DFT results

| compound | space group | case | method | result |
|---|---|---|---|---|
| Ga2S2Te | Cc | +3% uniaxial strain along [100], other dimensions held | B1WC | calculated minimum direct band gap 2.652 eV |
| Ag$_5$Al$_3$ | C2/m, no. 12 | - | r2SCAN meta-GGA | plasma energy ħω_p 6.7 eV; root mean square electron velocity on the Fermi surface 1.09 ×10⁶ m/s; density of states at the Fermi level for both spins 0.24 per eV per atom; electron–phonon coupling constant λ 0.28; transport electron-phonon coupling constant 0.29; energy below which phonons contribute 50% of the transport coupling constant λ$_{tr}$ 12 meV |